First-principles data

AM05 run on In2GaBP3Sb (Amm2) finished: energy of mixing from In3BP3Sb and Ga3BP3Sb in the Amm2 structure = 28.41 meV/atom